DFT results

formula & symmetry & functional & result \\
\hline
cubic Ti4O3N & Pm-3m & HSE06 & maximum magnitude of the atomic-sphere moment μ(Ti) 1.04 μ_B \\
trigonal Ba3UZr2O9 & P-3m1 & HSE06 & maximum magnitude of the atomic-sphere moment μ(U) 1.64 μ_B \\